Simulation summary

Ti$_{16}$Ge$_2$Si$_{14}$B (P1, triclinic) (non-spin-polarized) was studied in r2SCAN meta-GGA, where its volume equals 14.6 Å3/atom.
ScInS2 (R-3m) was studied in r2SCAN meta-GGA, where its calculated density equals 4.10 g/cm3 and its atomization energy per atom equals 4.58 eV atom⁻¹.
Within r2SCAN meta-GGA, CuInSn (F$\bar{4}$3m, cubic) is found to have a temperature coefficient of resistivity at room temperature of 0.35 % per K, a 77 K resistivity of 1.6 uOhm cm, an electrical resistivity ρ at room temperature of a 8 nm wire oriented along the most favourable of the three axes of 17 uOhm cm, an electronic mean free path λ at room temperature weighted by contribution to the current of 14 nm, a Drude relaxation time at room temperature of 10 fs and an electronic contribution to the thermal conductivity at room temperature (Wiedemann–Franz law) of 92 W/m-K.
Within r²SCAN with HSE06 band edges, I$_{\mathrm{Se}}$ in BiRhSe (P2$_1$3, cubic) (Δμ at the growth limit of lowest defect ΔH$_f$) (remark: further charges may be stable) is found to have an energy of formation for net charge +1 with the electron chemical potential at the VBM of 0.75 eV and an energy of formation for net charge 0 with the electron chemical potential at the VBM of 1.43 eV.
NiClF$_3$ (P1, triclinic) was studied in HSE06 hybrid DFT, where its theoretical bandgap equals 1.03 eV.
the (10$\bar{1}$2) 4H-Ge surface (P6$_3$/mmc, hexagonal) was studied in r2SCAN meta-GGA (remark: may be polar), where its surface energy per unit area equals 1.18 J m-2. In experiments on Ge (Fd-3m), the surface energy is 1.06 J/m² ({111} implied).
W2Rh3Ir3 (Pm) was studied in r2SCAN meta-GGA, where its N(E$_F$) equals 0.64 per eV per atom.
double perovskite Ba$_2$CaTeO$_6$ was studied in r²SCAN + SOC, where its depth of the split-off band below the valence-band maximum equals 0.018 eV, its spin splitting of the valence band equals 0.00 meV, its linear-in-k valence-band spin-splitting parameter equals 0.00 eV Å, its spin splitting Δ$_{CB}$ equals 0.00 meV and its spin-splitting coefficient α$_{CB}$ equals 0.00 eV Å.
Within r²SCAN+rVV10, FrSbCl$_4$ (C2/m, monoclinic) is found to have an E above hull of 11 meV per atom, a calculated density of 4.33 g/cm3 and a formation energy with SOC of -1.545 eV atom⁻¹.
Within r²SCANh, Sc$_5$TiN$_6$ (C2/m, monoclinic) is found to have a volume of 10.9 Å3/atom.
Within r²SCAN+rVV10, C$_{13}$H$_{15}$NO$_2$ (P$\bar{1}$, triclinic) is found to have a dE_g/dP of -103 meV/GPa, a theoretical slope of E$_g$ versus the natural logarithm of volume of 1.30 eV, a theoretical derivative of the smallest direct gap with respect to ln V of 1.28 eV and a bulk modulus B of 12.6 GPa.
amorphous Sb38Ge32Se30 was studied in r²SCAN+rVV10 (remark: a learned potential made the glass), where its mass density (ρ) equals 5.418 g/cm3, its E equals 33.133 GPa, its average atomic coordination equals 3.117, its mean nearest-neighbour bond distance equals 2.639 Å and its ΔE$_{form}$ equals -0.001 eV atom⁻¹.